crystal	symmetry	case	method	result
BaFe$_{2}$Se$_{3}$	Pm	-	r2SCAN+rVV10	Ba-projected mean phonon frequency 63 1/cm; Fe-projected mean phonon frequency 197 1/cm; Se-projected mean phonon frequency 136 1/cm
TiSnO$_{4}$	I4$_{1}$md	point defect Cr$_{Sn}$	HSE06	double donor level (+2/+1) above E$_{v}$ 0.35 eV; double donor level (+2/+1) below E$_{c}$ 3.08 eV; donor level (+1/0) above E$_{v}$ 0.67 eV; donor level (+1/0) below E$_{c}$ 2.76 eV; acceptor level (0/-1) above E$_{v}$ 1.23 eV; acceptor level (0/-1) below E$_{c}$ 2.20 eV
KMnCl$_{4}$	C2/c	-	r2SCAN+U+rVV10	electron band mass 9.70 mₑ
La$_{3}$Si$_{2}$O$_{7}$Cl$_{3}$	P2$_{1}$	-	HSE06	calculated electronic band gap 6.49 eV